DFT results

| compound | space group | case | method | transition level ε(+2/+1) measured down from the CBM [eV] | transition level ε(+1/0) measured from the VBM [eV] | donor ionization energy (+1/0) [eV] | transition level ε(0/-2) measured from the VBM [eV] | transition level ε(0/-2) measured down from the CBM [eV] |
|---|---|---|---|---|---|---|---|---|
| monoclinic Rb2GeS3 | C2/m, no. 12 | germanium vacancy | HSE06 hybrid DFT | 2.74 | 0.76 | 2.63 | 2.85 | 0.54 |